Simulation summary

With r2SCAN, we obtain for orthorhombic Ir$_{2}$PdZn$_{8}$ (Immm) an energy above hull of 55 meV/atom, a cohesive energy of 3.01 eV/atom, a states at Fermi level of 0.28 per eV per atom, an unenhanced Sommerfeld coefficient of 7.4 mJ/(mol K²), a density of 10.68 g/cm³ and a formation energy with spin-orbit coupling of -0.259 eV/atom.
With r2SCAN, we obtain for rhombohedral AlCr$_{3}$VS$_{8}$ (R3m) a vibrational entropy (50 K) of 16 J/(mol K), a vibrational entropy (100 K) of 69 J/(mol K), a vibrational entropy (200 K) of 199 J/(mol K), a vibrational entropy (298 K) of 304 J/(mol K), a vibrational entropy (600 K) of 514 J/(mol K) and a vibrational entropy (1000 K) of 675 J/(mol K).